Computed values

La6P2NTe3 (C2/m, #12) by r2SCAN+rVV10 → plasma energy ħω_p 2.98 eV, Fermi velocity vF (rms) 4.55 ×10⁵ m/s, product of resistivity and mean free path 26.2 ×10⁻¹⁶ Ω m², minimum plasma frequency 2.02 eV, max. plasma freq. 3.36 eV, ρ0λ along the best axis 20.6 ×10⁻¹⁶ Ω m²
Zr2NiIr3Si4 (P-4m2, #115) by DFT (r2SCAN) → plasma energy ħω_p 3.86 eV, Fermi velocity vF (rms) 4.57 ×10⁵ m/s, product of resistivity and mean free path 15.7 ×10⁻¹⁶ Ω m², minimum plasma frequency 3.27 eV, max. plasma freq. 4.12 eV, ρ0λ along the best axis 13.7 ×10⁻¹⁶ Ω m²
CaAu2Zn3 (C2/m, #12) by DFT (r2SCAN) → plasma energy ħω_p 4.83 eV, Fermi velocity vF (rms) 7.72 ×10⁵ m/s, product of resistivity and mean free path 17.4 ×10⁻¹⁶ Ω m², minimum plasma frequency 3.44 eV, max. plasma freq. 6.00 eV, ρ0λ along the best axis 11.9 ×10⁻¹⁶ Ω m²
YSn3S6 (P21/m) by DFT (r2SCAN) → plasma energy ħω_p 1.35 eV, Fermi velocity vF (rms) 2.41 ×10⁵ m/s, product of resistivity and mean free path 69.4 ×10⁻¹⁶ Ω m², minimum plasma frequency 0.69 eV, max. plasma freq. 1.96 eV, ρ0λ along the best axis 33.7 ×10⁻¹⁶ Ω m²